Simulation summary

r2SCAN gives the mercury chromium nickel oxide Hg5CrNi2O8 (space group P4/mmm) a volume per atom of 13.1 Å³ per atom.